Simulation summary

Compound	Symmetry	Method	Remark	Result
Sr₂CaO₃	No. 12	r2SCAN+rVV10	-	volume of the conventional unit cell 380.4 Å³; number of atoms in the cell 24
PbCdSeS	No. 160	PET-OMAD-S (machine-learned potential)	-	conventional cell volume (hexagonal axes) 286.1 Å³; number of formula units Z 3
SiO₂	No. 227	PET-OMAD-S+D3(BJ) (machine-learned potential)	-	cell volume (24 atoms) 408.8 Å³
C₂₂H₂₈Br₂N₄O₂PtS₂	No. 2	r2SCAN+rVV10	-	unit-cell volume 619.1 Å³; number of atoms in the cell 61; volume per atom 10.15 Å³
MgCdSn₂O₆	No. 146	r2SCAN	-	volume of the conventional unit cell (hexagonal axes) 363.5 Å³; number of formula units Z 3
Al₃₁SbN₃₂	No. 215	r2SCAN	-	unit cell volume (Z = 1) 682.2 Å³
Bi(NH₃)₂I₃	No. 12	HSE06+D3	-	volume of the unit cell 482.2 Å³; number of atoms in the cell 24
alpha-NaS	-	PBEsol	-	cell volume V (12 atoms) 263.0 Å³
Zn₅In₂S₈	No. 119	r2SCAN	-	conventional cell volume (30 atoms) 648.6 Å³
SnGeSe2	P21/m	r2SCAN+rVV10	-	cell volume V 408.6 Å³; number of formula units Z 4
Co₇Ir₃	No. 156	PBE	-	unit cell volume 123.2 Å³; number of atoms in the cell 10; volume per atom 12.32 Å³
ReN₂	No. 14	r2SCAN	-	unit-cell volume 107.4 Å³; number of atoms in the cell 12
4H-SiC	P63mc	PET-MAD-S 1.6 (machine-learned potential)	-	unit-cell volume 82.86 Å³; number of atoms in the cell 8
Ni₁₁Ru₁₁Al₂₀Te₂	No. 115	r2SCAN	-	cell volume V (Z = 1) 598.0 Å³
RuAsP	No. 31	r2SCAN	-	unit cell volume (Z = 2) 94.14 Å³; volume per atom 15.69 Å³
Ba₄PbO₆	No. 167	r2SCAN	-	volume of the conventional unit cell (hexagonal axes, 66 atoms) 1232 Å³
CoSiGe	No. 129	PET-OMat-S (machine-learned potential)	-	unit cell volume (6 atoms) 83.96 Å³; volume per atom 13.99 Å³
Sn₂GeSiO₈	No. 10	PBEsol	-	conventional cell volume 124.2 Å³; number of atoms in the cell 12; volume per atom 10.35 Å³
Nb₂CN	No. 51	r2SCAN	-	cell volume V (Z = 2) 87.25 Å³
YSc₃Ru₆Ni₂	No. 160	PBEsol	-	cell volume (hexagonal axes, 36 atoms) 560.0 Å³
Ba₂Pb₃O₈	No. 12	r2SCAN	-	unit cell volume 461.8 Å³; number of formula units Z 2; volume per atom 17.76 Å³
GaCl	No. 225	r2SCAN+D4	-	cell volume 219.0 Å³; number of atoms in the cell 8
SrCaHf₂O₆	No. 123	PBE	-	volume of the conventional unit cell (10 atoms) 141.0 Å³
NbPt₂	No. 227	r2SCAN	-	unit-cell volume (24 atoms) 396.3 Å³; volume per atom 16.51 Å³
YCo2As2	I4/mmm	r2SCAN	-	unit-cell volume (Z = 2) 156.9 Å³
CaS₂	No. 63	WC	-	cell volume V (12 atoms) 280.8 Å³
CrB-type ScSi	No. 63	PBEsol	-	unit cell volume (Z = 4) 141.1 Å³; volume per atom 17.64 Å³
TaW2Si6	C222	PBEsol	-	unit cell volume 245.0 Å³; number of formula units Z 2; volume per atom 13.61 Å³
Au₂SnSb	No. 166	PET-OMAD-S (machine-learned potential)	-	unit cell volume (hexagonal axes, Z = 3) 269.8 Å³
PbSnO₃	No. 160	r2SCAN	doubtful: two programs disagree under PBEsol	unit cell volume (hexagonal axes) 207.3 Å³; number of atoms in the cell 15
LiPtH	No. 123	r2SCAN	-	conventional cell volume (Z = 1) 29.01 Å³
GdNi2	Fd-3m	PBEsol	-	unit cell volume (24 atoms) 354.2 Å³; volume per atom 14.76 Å³